Calculated properties

| Compound | Space group | Case | Theory | Result |
|---|---|---|---|---|
| RbPd$_2$O$_3$ | R-3m, no. 166 | T/K = 300 | r²SCAN | lattice component of thermal conductivity (κ$_l$) 6.5 W m⁻¹ K⁻¹; isotopically pure κ$_{ph}$ 6.8 W m⁻¹ K⁻¹; lattice thermal conductivity including grain-boundary scattering (100 nm grains) 4.9 W m⁻¹ K⁻¹; lattice thermal diffusivity 3.4 mm²/s; C$_V$ 1.89 MJ/(m³ K); heat-capacity-weighted anharmonic phonon linewidth as a percentage of frequency 1.1 |
| Mg8PdAu2 | Immm | (001) surface, 18.7 Å film | PBEsol | surface energy per unit area 1.01 J/m2 |
| W$_5$Mo$_7$ | P2/m, no. 10 | - | r²SCAN | real dielectric function ε$_1$(633 nm) 3.9; imaginary part of the dielectric constant at a wavelength of 633 nm 30 |
| AuAsF$_6$ | Ia-3, no. 206 | - | HSE06 | high-frequency dielectric constant 2.46; refractive index 1.57; refractive index anisotropy (Δn) 0.000; optical reflectivity at photon energies below E$_g$ 0.049; clamped-ion polarisability 8.40 Å³ per formula unit |
| Na$_2$RhH$_2$F$_8$ | C2/m, no. 12 | - | r²SCAN | θ$_{CW}$ 0.24 K |
| Tl$_2$NpF$_6$ | Cmcm, no. 63 | - | r²SCAN | E$_{form}$ -3.11 eV atom⁻¹ |
| Ga2SiTe | P-4m2 | - | r²SCAN | cell volume per atom 25.7 Å3/atom |
| wolframite-type ZnMoO$_4$ | - | - | r²SCAN | ε$_{elec}$ from r2SCAN 5.48 |